Computed values

silver (space group Im-3m)
functional: revPBE
unit-cell volume: 37.02 Å³
number of atoms in the cell: 2
volume per atom: 18.51 Å³

V3Pb (space group Cmcm)
functional: MS-PBEl
unit-cell volume (Z = 4): 254.7 Å³

B2 YIr (space group Pm-3m)
functional: PET-OMAD-S (machine-learned potential)
unit-cell volume: 38.73 Å³
number of formula units Z: 1

In2Al2PSb2As (space group Pmm2)
functional: PBEsol+D3(BJ)+SOC
unit-cell volume: 214.5 Å³
number of formula units Z: 1
volume per atom: 26.81 Å³